DFT results

tetragonal B2V3 (P4/mbm); r2SCAN; average partial charge on vanadium by Bader partitioning: 0.88 e; average partial charge on boron by Bader partitioning: -1.32 e
triclinic C12H11AgF3N3O3S2 (P-1); r2SCAN+rVV10; average partial charge on silver by Bader partitioning: 0.62 e; average partial charge on carbon by Bader partitioning: 0.40 e; average partial charge on oxygen by Bader partitioning: -1.40 e; average partial charge on nitrogen by Bader partitioning: -1.29 e; average partial charge on hydrogen by Bader partitioning: 0.09 e; average partial charge on sulfur by Bader partitioning: 1.83 e
orthorhombic GeHf (Cmcm); r2SCAN; average partial charge on hafnium by Bader partitioning: 1.38 e; average partial charge on germanium by Bader partitioning: -1.38 e
Rh3Ga16 (Ccce); r2SCAN; average partial charge on rhodium by Bader partitioning: -1.00 e; average partial charge on gallium by Bader partitioning: 0.19 e
orthorhombic CuNi2Pd6 (Fmmm); r2SCAN; average partial charge on nickel by Bader partitioning: 0.35 e; average partial charge on palladium by Bader partitioning: -0.16 e; average partial charge on copper by Bader partitioning: 0.27 e
orthorhombic CdCsF5Tl2 (Immm); r2SCAN; average partial charge on cesium by Bader partitioning: 0.91 e; average partial charge on thallium by Bader partitioning: 0.85 e; average partial charge on cadmium by Bader partitioning: 1.47 e; average partial charge on fluorine by Bader partitioning: -0.82 e
tetragonal Cu6NiPd (P4/mmm); r2SCAN; average partial charge on nickel by Bader partitioning: -0.07 e; average partial charge on palladium by Bader partitioning: -0.40 e; average partial charge on copper by Bader partitioning: 0.08 e
cubic Fe4Sb12Y (Im-3); r2SCAN; average partial charge on yttrium by Bader partitioning: 1.67 e; average partial charge on iron by Bader partitioning: -0.03 e; average partial charge on antimony by Bader partitioning: -0.13 e